| Compound | Symmetry | Functional | Log moment slope with log volume | Hydrostatic bulk modulus [GPa] |
|---|---|---|---|---|
| monoclinic Hf₃Ti₂In₄ | #12 | r²SCAN | 1.66 | 102 |
| monoclinic Ti₂Te₂S | #11 | r²SCAN | 2.96 | 45.2 |
| triclinic Ag₂BiCuF₈ | #2 | r²SCAN | 0.09 | 69.0 |
| tetragonal Ni₃Pt | #139 | r²SCAN | 0.73 | 226 |
| tetragonal V₂Ni₉As | #123 | r²SCAN | 3.21 | 217 |
| Mn4Ir2GaSi | P-4m2 | r²SCAN | 0.97 | 164 |
| tetragonal Y₃CoNi₂ | #123 | r²SCAN | 1.30 | 83.8 |
| tetragonal Fe₄CoSiB₂ | #140 | r²SCAN | 1.05 | 209 |
| FeRh4Zn2Sn | P4/mmm | r²SCAN | 0.33 | 201 |
| Mn4As3P | Pmm2 | r²SCAN | 0.87 | 66.8 |
| triclinic RhV₄S₈ | #2 | r²SCAN | 0.81 | 72.3 |
| tetragonal Mn₃Co | #123 | r²SCAN | 0.64 | 109 |